First-principles data

When Zr3Co8Ga (R3m) is calculated with DFT (r2SCAN), the field gradient Vzz (Ga) is -0.74 ×10²¹ V/m², the field gradient's asymmetry (Ga) is 0.00, the quadrupole coupling size (Ga) is 3.07 MHz and the highest NQR line (Ga) is 1.53 MHz.
We ran r2SCAN + spin-orbit coupling on PtRhNiV (I-4m2) and found that its orbital moments (spins along [110], V) is -0.004 μB.
When PdTiGe (Pnma) is calculated with DFT (r2SCAN), the energy of formation is -0.7 eV/atom.
We ran DFT (r2SCAN) on AgVF6 (C2/m) and found that its mean electron mass is 9.30 m_e.